{"formula": "AgLaOTe", "sg": "P4/nmm, no. 129", "case": "Va_Te", "xc": "r²SCAN with HSE06 band edges", "(2+/0) thermodynamic transition level above the valence band edge [eV]": 0.40, "(2+/0) thermodynamic transition level below the conduction band edge [eV]": 1.99, "(0/−) thermodynamic transition level above the valence band edge [eV]": 1.77, "(0/−) thermodynamic transition level below the conduction band edge [eV]": 0.63}